First-principles data

orthorhombic LaInO3 (Pnma)
functional: r²SCAN
0 K compliance matrix element S11: 6.43 1/TPa
0 K compliance matrix element S22: 7.10 1/TPa
0 K compliance matrix element S33: 6.28 1/TPa
0 K compliance matrix element S12: -2.31 1/TPa
0 K compliance matrix element S13: -2.23 1/TPa
0 K compliance matrix element S23: -2.13 1/TPa

BaY2PdO5 (P4/mbm)
functional: r²SCAN
sum of the 0 K compliance matrix elements S11 and S12: 3.54 1/TPa
0 K compliance matrix element S13: -1.01 1/TPa
0 K compliance matrix element S33: 4.01 1/TPa